Crystal  Symmetry  System  Theory  Remark  Mean electron mass [electron masses]
α-MnMoO4  -  carriers: electrons  HSE06 with spin-orbit coupling where it matters, over all directions  without spin-orbit coupling  4.56
Tl3WI2Br6  #2  -  r²SCAN+U+rVV10  -  1.20
AcScMoO6  #149  -  DFT-r2SCAN  -  2.70
Ra2NiTe3O12  #166  -  r²SCAN+U  -  0.39
CsRbGa2S4  C2  -  vdW-DF2  -  0.31
BaSrAgSbO6  #82  -  PBEsol+D3(BJ)  -  1.39
KAg3ZrSe2S2  Cmm2  +2% biaxial strain in the (001) plane  GLLB-SC  -  0.31
ilmenite-type TlSbO3  R-3  -  r²SCAN+rVV10  -  1.70
FrGd2CuS4  #63  -  r²SCAN+rVV10  -  0.74
Li4NiSi2O7  P1  -  r²SCAN+U  -  39.00
MgSiF6  #148  -  DFT-r2SCAN  -  0.57
K7US6  #146  -  r²SCAN+rVV10  -  8.00
KTlH2Br4  #97  -  r²SCAN+SOC  -  0.68
K2Ag2TiS4  #132  -  r²SCAN+rVV10  -  1.30
PbZn5S5Se  #156  lattice fixed to that of HgZn5S5Se  HLE17  -  1.19
PdHfSe2  #14  -  r²SCAN+rVV10  -  1.10